When 1T-SnSe2 (space group P-3m1) is calculated with rVV10, the unit cell volume is 81.05 Å³ and the number of atoms in the cell is 3.

We ran r²SCAN on Co2TiSi (space group Fm-3m) and found that its unit cell volume is 186.6 Å³ and its number of atoms in the cell is 16.